Simulation summary

compound & symmetry & theory & result \\
\hline
monoclinic In3AsSe3 & Cm & r2SCAN+rVV10 & mean on site force constant (In) 138 N/m; mean on site force constant (As) 163 N/m; mean on site force constant (Se) 108 N/m \\
Mg2TeS & R3m & r2SCAN+rVV10 & mean on site force constant (Mg) 93 N/m; mean on site force constant (Te) 113 N/m; mean on site force constant (S) 101 N/m \\
orthorhombic ZrSnO4 & Cmmm & r2SCAN meta-GGA & mean on site force constant (Zr) 341 N/m; mean on site force constant (Sn) 393 N/m; mean on site force constant (O) 213 N/m \\
tetragonal AgCuIn2Se4 & I-4 & r2SCAN+rVV10 & mean on site force constant (Ag) 54 N/m; mean on site force constant (Cu) 60 N/m; mean on site force constant (In) 134 N/m; mean on site force constant (Se) 126 N/m \\
cubic VRh3 & Pm-3m & r2SCAN meta-GGA & mean on site force constant (V) 109 N/m; mean on site force constant (Rh) 201 N/m \\
orthorhombic Ca3Al2N4 & Pnna & r2SCAN meta-GGA & mean on site force constant (Ca) 122 N/m; mean on site force constant (Al) 363 N/m; mean on site force constant (N) 217 N/m \\
orthorhombic BaCuTiS3 & Cmcm & r2SCAN meta-GGA & mean on site force constant (Ba) 72 N/m; mean on site force constant (Cu) 83 N/m; mean on site force constant (Ti) 95 N/m; mean on site force constant (S) 118 N/m \\
monoclinic Ni5O8 & C2/m & r2SCAN+U & mean on site force constant (Ni) 430 N/m; mean on site force constant (O) 262 N/m \\
rhombohedral K3Au3As2 & R-3m & r2SCAN+rVV10 & mean on site force constant (K) 28 N/m; mean on site force constant (Au) 92 N/m; mean on site force constant (As) 123 N/m \\
orthorhombic KPrF4 & Pnma & r2SCAN meta-GGA & mean on site force constant (K) 53 N/m; mean on site force constant (Pr) 258 N/m; mean on site force constant (F) 86 N/m \\
Mn2Ge & P63/mmc & r2SCAN meta-GGA & mean on site force constant (Mn) 107 N/m; mean on site force constant (Ge) 121 N/m \\
Sr2Hf3O8 & C2/m & r2SCAN meta-GGA & mean on site force constant (Sr) 126 N/m; mean on site force constant (Hf) 388 N/m; mean on site force constant (O) 195 N/m \\